Calculated properties

formula, symmetry, functional, remark, result
Tl3TeBr7, "Cm, #8", r²SCAN+rVV10, -, unit cell volume (Z = 2) 796.4 Å³
D03 trimanganese silicide, -, r2SCAN, "doubtful: the cells may be in different spin or electronic states, so their differences needn't come from the stated change", volume of the conventional unit cell (Z = 4) 172.8 Å³
tantalum niobium tungsten sulfide TaNbW2S8, "Cmm2, #35", PBEsol, -, unit cell volume 460.1 Å³; number of atoms in the cell 24; volume per atom 19.17 Å³
intermetallic Sr2PtZn, "Amm2, #38", LDA, -, volume of the unit cell 211.7 Å³; number of formula units Z 2
hafnium thorium bromide HfThBr8, "I-4m2, #119", HSE06, -, unit cell volume (20 atoms) 607.7 Å³
intermetallic Y2CoZn, "Amm2, #38", r2SCAN, -, volume of the conventional unit cell 175.8 Å³; number of atoms in the cell 8
Cs2KThAt6, P4/mmm, r²SCAN+rVV10, -, conventional cell volume (Z = 2) 1103 Å³
K4NdAc3S8, R-3m, r²SCAN+rVV10, -, volume of the conventional unit cell (hexagonal axes) 1434 Å³; number of atoms in the cell 48
V5PtC2, Immm, PBEsol, -, unit cell volume (Z = 2) 179.2 Å³
lithium vanadium oxide Li3V5O10, "P-1, #2", r²SCAN+U, -, unit cell volume (Z = 1) 181.3 Å³
In2GaAsSb2, P3m1, PBEsol, -, unit-cell volume 182.9 Å³; number of formula units Z 1
AlGa2PAs2, "Pm, #6", r²SCAN+rVV10, -, unit-cell volume 261.0 Å³; number of atoms in the cell 12; volume per atom 21.75 Å³